compound  space group  case  method  remark  result  observed
triclinic C8H11Br3Ti  #2  -  r2SCAN+rVV10  -  effective mass of electrons 20.00 m0  -
monoclinic NaBiSeS  #12  -  r2SCAN+rVV10  -  volume 25 Å³ per atom  -
TaMn4Ir  F-43m  -  r²SCAN  -  volume-specific absorption cross-section σ_abs/V of a small sphere in H₂O (400–700 nm) 10 μm²/μm³; volume-specific absorption cross-section σ_abs/V of a small sphere in H₂O (700–1350 nm) 2.7 μm²/μm³  -
cubic AuSn  #221  -  AM05  doubtful: it includes the strain energy of another functional's geometry  E − E(P63/mmc) 141.0 meV/atom  -
rock-salt stannous telluride  #225  dilute limit of Ta doping  r2SCAN+rVV10  it replaces Sn; with a chemical potential of -0.49 eV for the replaced atom  solution energy E_sol (elemental solute reference) 1.64 eV  -
monoclinic Ba2Y2O5  #12  -  r²SCAN  -  calculated lowest direct bandgap 3.50 eV  -
monoclinic C6NH6Br3  #11  neutral H vacancy defect (site 3 of 5), 32-atom supercell  PBEsol+D3(BJ)  -  total magnetization of the cell 1 μ_B; largest on-site spin moment 0.819 μ_B  -
orthorhombic FeHSe2  #29  -  r²SCAN  -  volumetric mass density 5.33 g/cc; atomisation energy per atom 3.04 eV atom⁻¹  -
monoclinic Na3P3O6N3H3·H2O  #5  positive charge carriers (holes)  r2SCAN with spin–orbit coupling  The holes are so heavy that they may hop rather than move in bands, which the calculation assumes  maximum power factor divided by relaxation time at 300 K 2.3 ×10¹⁰ W/(m K² s); maximum power factor divided by relaxation time at 600 K 2.2 ×10¹⁰ W/(m K² s); maximum power factor divided by relaxation time at 900 K 2.4 ×10¹⁰ W/(m K² s)  -
CdZn2Cl6  C2/c  -  HSE06  -  calculated lowest direct bandgap 5.19 eV; calculated band gap including spin-orbit coupling 5.12 eV  -
monoclinic HfZrNi2Si2Ge2  #6  2/2 superlattice  MACE-MPA-0 (machine-learned potential)  -  volume 16 Å³ per atom  -
monoclinic BiGaAl2S6  #15  -  r2SCAN+rVV10  -  shear modulus of elasticity 11.6 GPa; modulus of elasticity 29.3 GPa; Poisson's ratio σ 0.26; volumetric mass density 3.57 g/cc; incompressibility K 15.4 GPa; universal anisotropic index 1.7  -
Pt2BiSb  P-6m2  neutral Bi vacancy, 32-atom cell  HSE06  -  electronic density of states near the Fermi level (within about 0.4 eV) 0.435 states/eV per atom  -
cubic Mn3Ni9Ga4  #221  -  r²SCAN  -  nearest-neighbour Ni–Ni distance 2.44 Å; minimum Ni–Ga interatomic distance 2.47 Å; minimum Mn–Ni interatomic distance 2.50 Å  -
PuOs2Si2  I4/mmm  -  r²SCAN  -  calculated E_gap 0.0 eV  -
monoclinic MgAuGaSe3  #8  -  PET-MAD-S 1.6 (machine-learned potential)  -  volume 25 Å³ per atom  -
Ra2CuScO4  P4/mmm  -  r²SCAN  -  effective mass of conduction electrons within the a–b plane 2.5 m0; electron effective mass me* along the c direction 1.4 m0  -
trigonal YMgCuP2  #156  -  r2SCAN with spin–orbit coupling  The undoped crystal's own electrons and holes change the coefficient by 10 μV/K or more up to 10¹⁹ per cm³ at 600 K and up to 10¹⁹ at 900 K, and the second set's often at heavier doping and lower temperature too. Those values hang on the gap, and on giving electrons and holes the same relaxation time. r2SCAN usually makes a gap too narrow. HSE06 gives these bands a gap of 0.77 eV  intrinsic a-axis thermopower at 300 K 195 μV K⁻¹; intrinsic a-axis thermopower at 600 K 97 μV K⁻¹; intrinsic a-axis thermopower at 900 K 50 μV K⁻¹; intrinsic Seebeck coefficient along the c axis at 300 K -286 μV K⁻¹; intrinsic Seebeck coefficient along the c axis at 600 K -149 μV K⁻¹; intrinsic Seebeck coefficient along the c axis at 900 K -90 μV K⁻¹  -
cubic PaSc3Os4  #229  -  r²SCAN  -  E_f -0.5 eV atom⁻¹  -
villiaumite (sodium fluoride)  -  -  r2SCAN+rVV10  -  low-frequency dielectric constant 4  static permittivity = 5.1 (NaCl structure, 300 K, 500 Hz to 20 MHz)
tetragonal CaMnTi2O6  #105  -  r2SCAN+U  -  number of electrons in occupied 3d states per Mn atom 5.2; centroid of the occupied Mn 3d PDOS (E_VBM = 0) -2.58 eV; number of electrons in occupied 3d states per Ti atom 1.9; centroid of the occupied Ti 3d PDOS (E_VBM = 0) -4.33 eV; number of electrons in occupied 2p states per O atom 5.1; centroid of the occupied O 2p PDOS (E_VBM = 0) -3.48 eV  -
ZnSeBr  P2/m  -  r2SCAN+rVV10  -  E_f -0.7 eV atom⁻¹  -
BaCoZnP  P4/nmm  -  r2SCAN with spin–orbit coupling  -  Co orbital magnetic moment (spin quantization axis along c) 0.005 μ_B  -
Cu(001) on orthorhombic perovskite-type LaInO3(001)  -  -  r2SCAN+rVV10  this method failed a lab check: a work of adhesion's change between two substrates  W_sep 1.53 J m-2; Wad (capped at 2γ_metal) 1.53 J m-2; Young–Dupré contact angle 104 deg  -